We ran r²SCAN+U on tetragonal Rb2CoF4 (space group I4/mmm) and found that its isochoric molar heat capacity at 50 K is 46.9 J/(mol K), its isochoric molar heat capacity at 100 K is 100.8 J/(mol K), its isochoric molar heat capacity at 200 K is 144.9 J/(mol K), its isochoric molar heat capacity at 298 K is 159.6 J/(mol K), its isochoric molar heat capacity at 600 K is 170.8 J/(mol K) and its isochoric molar heat capacity at 1000 K is 172.9 J/(mol K).
When orthorhombic Sc4S3 (space group Cmmm) is calculated with r2SCAN meta-GGA, the isochoric molar heat capacity at 50 K is 26.6 J/(mol K), the isochoric molar heat capacity at 100 K is 79.8 J/(mol K), the isochoric molar heat capacity at 200 K is 135.8 J/(mol K), the isochoric molar heat capacity at 298 K is 154.7 J/(mol K), the isochoric molar heat capacity at 600 K is 169.4 J/(mol K) and the isochoric molar heat capacity at 1000 K is 172.9 J/(mol K).
When orthorhombic Cs2MnV2O6Br2 (space group Cmm2) is calculated with r²SCAN+U, the vibrational contribution to the entropy at 50 K is 86 J/(mol K), the vibrational contribution to the entropy at 100 K is 188 J/(mol K), the vibrational contribution to the entropy at 200 K is 333 J/(mol K), the vibrational contribution to the entropy at 298 K is 432 J/(mol K), the vibrational contribution to the entropy at 600 K is 632 J/(mol K) and the vibrational contribution to the entropy at 1000 K is 789 J/(mol K).
When TiSi (space group Cmcm) is calculated with r2SCAN meta-GGA, the lowest zone-center optical phonon frequency (negative if imaginary) is 193.9 1/cm, the average linear thermal expansion coefficient at room temperature is 7.811 ×10⁻⁶ K⁻¹, the average Grüneisen parameter at room temperature is 1.499, the heat capacity at room temperature under constant pressure is 42.84 J/(mol K) and the absolute entropy at 298.15 K is 40.30 J/(mol K). Experiment gives TiSi (Pnma) a linear thermal expansion coefficient of 8.8 10⁻⁶/K (293 to 643 K) and a heat capacity of 45.4 J/(mol K) (298 K). Experiment gives TiSi (orthorhombic, Pnma) a standard entropy of 49 J/(mol K) (298 K).
When orthorhombic ordered Cu3In0.5Al0.5 (space group Pmm2) is calculated with r2SCAN meta-GGA, the energy above the convex hull is 29 meV per atom, the energy of cohesion is 3.76 eV atom⁻¹, the total DOS at the Fermi energy is 0.31 per eV per atom, the bare Sommerfeld coefficient is 2.88 mJ/(mol K²) and the D_calc is 8.38 g/cc.
When orthorhombic ScSi (space group Pnma) is calculated with r2SCAN meta-GGA, the energy above the convex hull is 6 meV per atom, the energy of cohesion is 5.21 eV atom⁻¹, the total DOS at the Fermi energy is 0.45 per eV per atom, the bare Sommerfeld coefficient is 2.12 mJ/(mol K²) and the D_calc is 3.36 g/cc. Measurements on ScSi (Cmcm) find a density of 3.363 g/cm³ (X-ray).
When hexagonal Sr2PdAgP2 (space group P-6m2) is calculated with r2SCAN meta-GGA, the energy above the convex hull is 8 meV per atom, the energy of cohesion is 3.88 eV atom⁻¹, the total DOS at the Fermi energy is 0.20 per eV per atom, the bare Sommerfeld coefficient is 2.82 mJ/(mol K²) and the D_calc is 5.51 g/cc.
We ran PET-MAD, harmonic, on a structure that the potential relaxed and DFT didn't on TaW2N5 (space group Pbca) and found that its upper-to-lower edge frequency ratio of the lowest phonon band gap (machine-learning potential, 1 if no gap) is 1.06, its EZP (ML potential) is 83.0 meV per atom and its MLIP vibrational entropy S_vib at 298 K is 128.0 J/(mol K).